BiSeBr (Pnma), at 300 K / r²SCAN+rVV10 / v_median of heat carriers along the axis of smallest κ 0.82 km/s / median relaxation time of heat-carrying phonons along the lowest-κ direction 22 ps
IO₆Sc₂ (P4₂/mnm, No. 136) / r2SCAN meta-GGA / EFG Vzz (Sc) 2.74 ×10²¹ V/m² / asymmetry parameter η of the Sc EFG tensor 0.44 / magnitude of CQ(Sc) 14.6 MHz / highest zero-field quadrupole resonance frequency of the Sc nuclei 3.07 MHz / EFG Vzz (I) -3.80 ×10²¹ V/m² / asymmetry parameter η of the I EFG tensor 0.19
Ta-Nb-W compound Ta₂NbW (P4/mmm, No. 123) / r2SCAN meta-GGA / interband contribution to ε2 at 3 eV 18 / interband contribution to ε2 at 5 eV 23
Zr-Pt-Au compound Zr₂PtAu (P2₁/m, No. 11) / r2SCAN meta-GGA / shortest Zr–Pt distance 2.78 Å / shortest Zr–Au distance 2.83 Å
zinc-blende HgSe, uniaxially strained by -1.5% along [111] / N12 / lowest ω_opt(Γ) (< 0 if imaginary) 117.9 cm⁻¹
Mg-Ir-Cu-Al compound MgIrCuAl (F4̄3m, No. 216) / r2SCAN meta-GGA / interband contribution to ε2 at 3 eV 9.8 / interband contribution to ε2 at 5 eV 5.7
Cs₄Ga₂Hg₃In₂Te₁₂Zn (001) (C2/c, No. 15) / r2SCAN meta-GGA / surface energy γ 0.1 J m-2
cubic AsIn (F4̄3m, No. 216) / r²SCAN+rVV10 / heat capacity per unit mass at 300 K 0.251 kJ/(kg K)
rhombohedral Sb₂Te₃, chromium interstitial, growth conditions giving the lowest defect formation energy / r²SCAN+rVV10 with HSE06 band edges (remark: further charges may be stable) / ΔHf (EF = E_VBM + Eg/2) 1.42 eV
La-Sc compound La₅Sc₄ (I4/mmm, No. 139) / r2SCAN meta-GGA / μ_0M_s 0.12 T / spin polarization at EF 6 %
film of LaB₆ on In₂AsP(001) / r²SCAN with HSE06 band edges (remark: this method failed its lab check) / barrier height ΦBn -0.26 eV / barrier height ΦBp 1.01 eV
silver scandium hafnium sulfide (AgScHfS₄) (Imma, No. 74) / r2SCAN meta-GGA / electron m* (∥ a) 0.34 m₀ / me* along b 0.36 m₀ / electron effective mass along [001] 0.74 m₀
Ba-Ca-Cu-Al compound BaCaCuAl (R3m, No. 160) / r²SCAN+rVV10 / μ_0M_s 0.054 T / spin polarization at EF 35 %
orthorhombic LaO₃Y / DD-RSH-CAM / bandgap calculated with the DD-RSH-CAM functional 7.67 eV
orthorhombic O₃PbZr / r²SCANh / calculated width of the largest electronic gap close to EF 3.963 eV / calculated energy gap between occupied and unoccupied states 3.963 eV
radium palladium telluride (Ra₆PdTe₃) (P3̄m1, No. 164) / r²SCAN+rVV10 / bulk modulus 17 GPa
sodium neodymium sulfide (NaNdS₂) (R3̄m, No. 166) / r2SCAN meta-GGA / cV(298 K) 0.405 kJ/(kg K)
rubidium cobalt palladium oxide (Rb₂CoPdO₄) (Amm2, No. 38) / r²SCAN+U / electron m* (∥ a) 34 m₀
S₃SeW₂ (Imm2, No. 44) / HSE06 hybrid DFT / E_f -0.6 eV/atom
Bi₂O₆Se (Ccce, No. 68), zirconium replacing bismuth, in equilibrium with the competing phases the host would decompose into / r²SCAN with HSE06 band edges / ΔHf (EF = E_VBM + Eg/2) 1.29 eV
magnesium mercury tin phosphide (MgHgSn₂P₄) (I4̄, No. 82), antisite mercury on the magnesium sublattice, growth conditions giving the lowest defect formation energy / r²SCAN+rVV10 with HSE06 band edges / formation energy at the VBM for charge state 0 0.16 eV
scandium iron boride (ScFeB₄) (Pbam, No. 55) / r2SCAN meta-GGA / stiffness coefficient c11 555 GPa / stiffness coefficient c12 124 GPa / stiffness coefficient c13 93.4 GPa / stiffness coefficient c22 553 GPa / stiffness coefficient c23 98.8 GPa / stiffness coefficient c33 442 GPa
strontium zirconium titanium oxide (Sr₃ZrTi₂O₉) (C2/m, No. 12) / r2SCAN meta-GGA / electron DOS mass mde 1.5 m₀ / NC (300 K) 4.7e+19 cm^-3 / CB1–CB2 separation 0.26 eV / hole eff. mass 2.2 m₀ / valence band DOS mass 7.1 m₀ / hole effective density of states (Nv) at 300 K 4.7e+20 cm^-3
IrP₂Si₃ (P1, No. 1) / r²SCAN shifted to the HSE06 gap / calculated E_onset − Eg 0.77 eV / lowest photon energy with direct absorption coefficient α_dir ≥ 10 μm⁻¹ 2.04 eV / optical absorption coefficient for vertical transitions at a wavelength of 589 nm 12 per μm / ideal solar conversion efficiency of a 0.5 micron thick PV cell without phonon-assisted absorption 13.4 %
Ba3Au2Sn7 (Cmmm) / r2SCAN meta-GGA / interband contribution to ε2 at 3 eV 12 / interband contribution to ε2 at 5 eV 4.7
Fe-Co-Ga compound Fe₃CoGa (Cm, No. 8) / r2SCAN meta-GGA / density 8.23 g/cc / decomposition energy ΔEd (compound minus competing phases) 57 meV atom⁻¹ / atomization energy per atom 4.43 eV/atom / N(EF) 0.44 per eV per atom
O₄PoTi (P2₁, No. 4) / r²SCANh (remark: without LO-TO splitting) / highest Γ-point phonon frequency 733 cm⁻¹
LuOSi (R3̄m, No. 166), under +2.25% shear between [112̄0] and [11̄00] / r²SCAN-L (remark: doubtful) / electron band mass 0.29 m₀
magnesium manganese iron phosphide (MgMn₃Fe₃P₄) (P6̄m2, No. 187) / r2SCAN meta-GGA / calculated band-gap energy 0.0 eV
bismuth copper zirconium sulfide (BiCuZrS₄) (Imma, No. 74) / r2SCAN meta-GGA / electron Fröhlich coupling constant 0.717 / electron polaron binding energy 22 meV / electron-polaron mass m_pol 0.41 m₀ / Fröhlich coupling constant α for holes 0.888 / polaronic binding energy of a hole 27 meV / hole effective mass including the polaron correction 0.68 m₀
BiGe₂Sc₆Te₃ (C2/m, No. 12) / r2SCAN meta-GGA (remark: metallic, and in good metals electrons carry most of the heat) / K/μ 1.57 / longitudinal elastic wave velocity (vl) 4.73 km/s / transverse speed of sound 2.77 km/s / mean acoustic wave velocity 3.07 km/s / Debye temperature 316 K / κ_min 0.68 W/mK
C₁₀H₁₄MnN₈O₂ (P1̄, No. 2) / r²SCAN+rVV10 / stiffness coefficient c44 4.9 GPa / stiffness coefficient c55 12.5 GPa / stiffness coefficient c66 6.2 GPa / stiffness coefficient c14 3.2 GPa / stiffness coefficient c15 0.6 GPa / stiffness coefficient c16 -3.8 GPa